tetragonal Au<sub>3</sub>Tm [I4/mmm] by LDA -> density 17.44 g/cm³, energy above competing phases 47 meV/atom, states at Fermi level 0.38 per eV per atom
tetragonal AgAlCd<sub>2</sub>S<sub>4</sub> [I-42m] by HSE06 -> density 4.326 g/cm³, mean distance to the nearest neighbour 2.372 Å, lattice constant a 5.825 Å, lattice constant c 11.04 Å, mean distance from the S site to its 4 nearest neighbours 2.485 Å
rhombohedral O<sub>3</sub>RbSb [R-3] by r2SCAN -> density 5.10 g/cm³, energy above competing phases -48 meV/atom, cohesive energy 4.10 eV/atom
ZnIn4As4S [R3m] by r2SCAN -> density 5.285 g/cm³, mean distance to the nearest neighbour 2.553 Å, lattice constant a 4.250 Å, lattice constant c 51.59 Å, mean distance from the In site to its 4 nearest neighbours 2.615 Å
NaCaScF6 [P3] by HSE06 -> density 3.594 g/cm³, mean distance to the nearest neighbour 2.217 Å, lattice constant a 5.889 Å, lattice constant c 3.415 Å, mean distance from the Sc site to its 9 nearest neighbours 2.212 Å
rhombohedral C<sub>2</sub>ScTa [R-3m] by r2SCAN -> density 8.87 g/cm³, energy above competing phases -38 meV/atom, cohesive energy 7.63 eV/atom, states at Fermi level 0.12 per eV per atom
NaLi2MoO4 [I-4] by r2SCAN -> density 3.306 g/cm³, mean distance to the nearest neighbour 1.932 Å
tetragonal AlNaSe<sub>2</sub> [I-42d] by r2SCAN -> density 3.298 g/cm³, mean distance to the nearest neighbour 2.517 Å, lattice constant a 6.598 Å, lattice constant c 9.616 Å, mean distance from the Na site to its 4 nearest neighbours 2.897 Å
glassy (SiO<sub>2</sub>)<sub>0.684</sub>(Ta<sub>2</sub>O<sub>5</sub>)<sub>0.204</sub>(Y<sub>2</sub>O<sub>3</sub>)<sub>0.112</sub> by a learned potential -> density 4.356 g/cm³, number density 67.742 atoms/nm³, mean coordination of the cations 4.862
hexagonal B<sub>4</sub>Mo<sub>2</sub>PSc [P-6m2] by r2SCAN -> density 6.17 g/cm³, energy above competing phases 89 meV/atom, cohesive energy 6.10 eV/atom, states at Fermi level 0.36 per eV per atom
cubic AsSb [P2<sub>1</sub>3] by r2SCAN -> density 5.56 g/cm³, cohesive energy 2.68 eV/atom; vs observed: AsSb (hexagonal, R-3m): density 6 g/cm³ (298 K)
orthorhombic Ce<sub>3</sub>Cu<sub>4</sub>Si<sub>4</sub> [Immm] by r2SCAN -> density 6.41 g/cm³, energy above competing phases -3 meV/atom, cohesive energy 4.82 eV/atom, states at Fermi level 0.83 per eV per atom
tetragonal Ca<sub>2</sub>Cu<sub>4</sub>InSn<sub>3</sub> [P-4m2] by r2SCAN -> density 6.42 g/cm³
glassy As<sub>33</sub>Se<sub>67</sub> (at.%) by r2SCAN+rVV10 (remark: a learned potential made the glass) -> density 4.405 g/cm³, Young's modulus 14.581 GPa, mean coordination 2.333, mean bond length 2.416 Å, formation energy -0.018 eV/atom
amorphous Ge36As16Te31Se17 by r2SCAN+rVV10 (remark: a learned potential made the glass) -> density 5.07 g/cm³
monoclinic BCrF<sub>5</sub> [C2/c] by r2SCAN+U -> density 2.73 g/cm³, energy above competing phases -4 meV/atom
triclinic I<sub>2</sub>OW [P-1] by HSE06+D3 -> density 6.08 g/cm³
monoclinic CuKMgS<sub>4</sub>Si [Pc] by r2SCAN -> density 2.68 g/cm³, energy above competing phases 69 meV/atom, cohesive energy 3.92 eV/atom
hexagonal B<sub>2</sub>Co<sub>3</sub> [P6<sub>3</sub>/mmc] by r2SCAN -> density 7.62 g/cm³, energy above competing phases 209 meV/atom, cohesive energy 5.33 eV/atom, states at Fermi level 0.54 per eV per atom
rhombohedral MgN<sub>2</sub>Ti [R-3m] by r2SCAN -> density 4.26 g/cm³, energy above competing phases -119 meV/atom, cohesive energy 5.56 eV/atom
MnFe4Si3 [Im-3m] by r2SCAN -> density 7.25 g/cm³, energy above competing phases 44 meV/atom, cohesive energy 4.73 eV/atom, states at Fermi level 0.27 per eV per atom
glassy (SiO<sub>2</sub>)<sub>0.814</sub>(Al<sub>2</sub>O<sub>3</sub>)<sub>0.13</sub>(GeO<sub>2</sub>)<sub>0.056</sub> by r2SCAN+rVV10 (remark: a learned potential made the glass) -> density 2.382 g/cm³, Young's modulus 67.533 GPa, mean coordination of the cations 4.033, mean bond length 1.659 Å, formation energy -2.914 eV/atom
monoclinic HfO<sub>6</sub>Ti<sub>2</sub> [C2/m] by r2SCAN -> density 5.96 g/cm³, energy above competing phases 64 meV/atom, cohesive energy 7.07 eV/atom
Cu2MgHfO4 [P2/m] by r2SCAN -> density 6.56 g/cm³, energy above competing phases 61 meV/atom, cohesive energy 5.70 eV/atom